DFT results

With r2SCAN+U+rVV10, we obtain for PdCuCl4 (C2/m) an energy above the hull (EAH) of 54 meV per atom and a crystallographic density Dx of 3.59 g/cm3.
With r2SCAN shifted to the HSE06 gap, we obtain for IrNb3P6O24 (R3) a n(0) of 1.89, an optical dielectric constant of 3.57, an index of refraction at 589 nm of 2.07, a Δn (long-wavelength limit) of 0.004, a birefringence Δn at 589 nm of 0.001 and an optical absorption edge at 1 μm⁻¹ (direct transitions only) of 2.37 eV.
Calculations on D022 vanadium trialuminide with HISS yield a DOS near EF (about ±0.2 eV) of 0.126 states/eV per atom.
With vdW-DF3-opt1, we obtain for inverse perovskite InTi3N (ε_biax = +1% in the (001) plane) a softest optical mode frequency at q = 0 (negative if unstable) of 161.5 cm⁻¹.